Simulation summary

BaIrSb2 (Cmcm); r²SCAN+rVV10; Re εr at 633 nm wavelength: 2.4; imaginary part of the dielectric constant at a wavelength of 633 nm: 13
Pd8Bi2S (Immm); r2SCAN meta-GGA; Re εr at 633 nm wavelength: -5.4; imaginary part of the dielectric constant at a wavelength of 633 nm: 21